HfTiO₂S₂ in Cmmm, orthorhombic
functional: MACE-MPA-0 (machine-learned potential)
conventional cell volume (12 atoms): 188.9 Å³

L21 TiRu₂Al
functional: rVV10
cell volume V (Z = 4): 229.4 Å³

NiCu2Al in I-4m2
functional: LDA
volume of the unit cell: 89.43 Å³
number of formula units Z: 2

Sn2Ge3PI in Fdd2
functional: r2SCAN
conventional cell volume (Z = 8): 1497 Å³

silicon carbide in P6₃/mmc, hexagonal
functional: PET-MAD-S 1.6 (machine-learned potential)
unit cell volume: 33.30 Å³
number of formula units Z: 2

Cs₂NaYH₃F₃ in R3̄m, rhombohedral
functional: r2SCAN
unit-cell volume (hexagonal axes): 1204 Å³
number of atoms in the cell: 60

Hf3B4C in R-3m
functional: r²SCAN+rVV10
conventional cell volume (hexagonal axes): 251.8 Å³
number of atoms in the cell: 24

ditantalum nitride in R3̄m, rhombohedral
functional: LDA
volume of the unit cell (hexagonal axes, Z = 3): 116.8 Å³